Ni2N in P42/mnm
functional: MACE-MPA-0 (machine-learned potential)
unit-cell volume (6 atoms): 56.70 Å³

Gd2RuO5 in P21/c
functional: DFT (r2SCAN)
unit-cell volume (32 atoms): 385.0 Å³

LiAgIn2I4 in P2/m
functional: r²SCAN+rVV10
unit-cell volume (Z = 1): 267.8 Å³
volume per atom: 33.47 Å³

SiO2 (silicon dioxide) in Ima2
functional: MACE-MPA-0 (machine-learned potential)
unit-cell volume (Z = 8): 445.9 Å³
volume per atom: 18.58 Å³

Fe5Ge2 in R-3m
functional: DFT (r2SCAN)
unit-cell volume (hexagonal axes, Z = 3): 260.6 Å³

rock-salt magnesium selenide
functional: DFT (r2SCAN)
unit-cell volume: 163.9 Å³
number of formula units Z: 4
volume per atom: 20.48 Å³

MgCdSe2 in P-4m2
functional: DFT (r2SCAN)
unit-cell volume: 110.0 Å³
number of atoms in the cell: 4

InSbTe3 in Immm
functional: MACE-MPA-0 (machine-learned potential)
unit-cell volume (20 atoms): 649.4 Å³
volume per atom: 32.47 Å³